Simulation summary

- LaYCo (#11): DFT (r2SCAN) distance to the convex hull 90 meV/atom, E_coh per atom 4.25 eV atom⁻¹, electronic DOS g(EF) 1.07 per eV per atom, γ_bare 7.53 mJ/(mol K²), mass density 5.98 g cm⁻³
- Ta2Se3 (C2/m): r²SCAN+rVV10 distance to the convex hull 18 meV/atom, E_coh per atom 5.82 eV atom⁻¹, electronic DOS g(EF) 0.16 per eV per atom, γ_bare 1.85 mJ/(mol K²), mass density 8.95 g cm⁻³, E_form (SOC) -0.859 eV atom⁻¹; vs measured: Ta2Se3 (Mo2S3 type, P21/m): density 10.04 g/cm³ (X-ray density, X-ray diffraction)
- Ni₂InSn (#187): PBEsol+DMFT Sommerfeld coefficient γ 5.336 mJ/(mol K²)
- BaCa₃Se₄ (#194): r²SCAN+rVV10 S_vib(50 K) 32.0 J/(mol K), S_vib(100 K) 106.4 J/(mol K), S_vib(200 K) 221.6 J/(mol K), S_vib(298 K) 296.0 J/(mol K), S_vib(600 K) 432.8 J/(mol K), S_vib(1000 K) 533.6 J/(mol K)